Calculated properties

When TaNb5N3 [Cm] is calculated with DFT-HSE06, the conventional cell volume (18 atoms) is 238.0 Å³. When rhombohedral CdZn4S4Te [R3m] is calculated with DFT-PBE, the volume of the unit cell (hexagonal axes) is 693.6 Å³ and the number of atoms in the cell is 30. When trigonal BaSrPb6 [P3m1] is calculated with DFT-r2SCAN, the cell volume V is 796.6 Å³, the number of formula units Z is 3 and the volume per atom is 33.19 Å³. We ran DFT-PBEsol on cubic MgZrF6 and found that its unit cell volume is 509.3 Å³ and its number of atoms in the cell is 32. When monoclinic ZnPd(BO3)2 [P21/c] is calculated with r²SCAN+rVV10, the unit cell volume is 362.8 Å³ and the number of formula units Z is 4. We ran MACE-MPA-0 (machine-learned potential) on FeScO3 [R32] (remark: not the ground state) and found that its unit cell volume (hexagonal axes, Z = 6) is 341.9 Å³. When monoclinic SnPI [Cm] is calculated with PET-MAD-S 1.6+D3(BJ) (machine-learned potential), the conventional cell volume is 738.2 Å³, the number of formula units Z is 8 and the volume per atom is 30.76 Å³. We ran PBEsol+D3 on LaAgOSe [P4/nmm] and found that its volume of the unit cell is 151.4 Å³ and its number of formula units Z is 2. We ran DFT-PBE on cubic Lu3Co6Ge2 [Im-3m] and found that its unit cell volume (44 atoms) is 662.2 Å³ and its volume per atom is 15.05 Å³. When trigonal MgLuAu2Zn2 [P-3m1] is calculated with PET-OMat-S (machine-learned potential), the unit cell volume is 112.6 Å³ and the number of formula units Z is 1. We ran DFT-HSE06 on monoclinic Pt2GaAsS2 [P21] and found that its unit cell volume (12 atoms) is 203.5 Å³. We ran SevenNet-l3i5 (machine-learned potential) on ordered Hf0.5Zr0.5O2 [Pc] and found that its unit cell volume (12 atoms) is 143.6 Å³ and its volume per atom is 11.97 Å³. We ran rev-vdW-DF2 on GdIn3 [Pm-3m] and found that its unit cell volume is 99.52 Å³ and its number of atoms in the cell is 4. We ran r²SCAN+rVV10 on Ag5AlS4 [P-421c] and found that its volume of the conventional unit cell is 389.4 Å³ and its number of formula units Z is 2. When orthorhombic Cs2Pb2Cl3IBr2 [Pmm2] is calculated with MACE-MPA-0 (machine-learned potential), the volume of the unit cell is 422.9 Å³ and the number of formula units Z is 1. We ran DFT-r2SCAN on rhombohedral CoFe2V3O8 [R-3m] and found that its unit cell volume (hexagonal axes, Z = 3) is 438.5 Å³. When tetragonal SrCo2As2 [I4/mmm] is calculated with DFT-PBEsol, the unit cell volume (10 atoms) is 174.3 Å³. When orthorhombic ordered Zr0.2Ti0.8N [Immm] is calculated with DFT-r2SCAN, the unit cell volume (20 atoms) is 201.8 Å³. We ran SevenNet-l3i5 (machine-learned potential) on CuZn [Pmmn] and found that its unit cell volume is 52.32 Å³ and its number of formula units Z is 2. We ran DFT-r2SCAN on tetragonal PdCl4 [I41md] and found that its unit cell volume is 457.5 Å³, its number of atoms in the cell is 20 and its volume per atom is 22.88 Å³. We ran BLYP on β-HgS [F-43m] and found that its volume of the conventional unit cell (Z = 4) is 232.8 Å³. We ran SevenNet-0 (machine-learned potential) on body-centered cubic Rb (remark: doubtful: the cell may not be fully relaxed) and found that its cell volume V is 207.6 Å³, its number of atoms in the cell is 2 and its volume per atom is 103.8 Å³. When tetragonal RbZnAs [P4/nmm] is calculated with DFT (LDA), the conventional cell volume (Z = 2) is 145.7 Å³. We ran DFT-PBEsol on trigonal CsPdO6Br [P312] and found that its volume of the unit cell (9 atoms) is 146.5 Å³.